{"formula": "hexagonal Mg (0001)/hexagonal Hf5Si3 (10-10) junction", "xc": "r²SCAN+rVV10", "work of separation [J/m²]": 2.40, "shortest distance across [Å]": 2.66, "contact potential [eV]": 0.137}
{"formula": "YScC3N6", "sg": "No. 8", "case": "1/1 superlattice", "xc": "PBEsol", "remark": "doubtful", "hole mass (harmonic mean over directions) [m_e]": 1.288}
{"formula": "Rb2PtC2", "sg": "No. 164", "xc": "r2SCAN", "electron mass (in the ab plane) [m_e]": 0.94, "electron mass (along c) [m_e]": 0.14}
{"formula": "SrCa2MoN4", "sg": "Pmn21", "case": "at 2 GPa", "xc": "N12", "calculated band gap [eV]": 2.69}
{"formula": "Ba2SrCr2O8", "sg": "No. 1", "xc": "r²SCAN+U", "net magnetic moment [μB per atom]": 0.15}
{"formula": "BTe", "sg": "No. 166", "case": "600 K", "xc": "r²SCAN+rVV10", "median free path (heat carriers) [nm]": 67, "median speed (heat carriers) [km/s]": 2.4, "median lifetime (heat carriers) [ps]": 24}
{"formula": "(011)-oriented Y6Co2Ga surface", "sg": "No. 71", "case": "half a layer of Ga termination above Y", "xc": "r2SCAN", "surface energy [J/m²]": 1.16}
{"formula": "α-Al2O3", "sg": "R-3c", "case": "C on Al's site next to N on O's site", "xc": "HSE06", "remark": "C_Al–N_O(+4) has rearranged away from the named sites", "net spin moment (charge +4) [μB]": 0}